First-principles data

Compound  Space group  Functional  Result
PdCuIn2  Fm-3m  HSE12s  unit cell volume (Z = 4) 276.0 Å³
ordered Hf0.4Zr0.2Ti0.4N  Cm  DFT (PBE)  conventional cell volume 220.9 Å³; number of atoms in the cell 20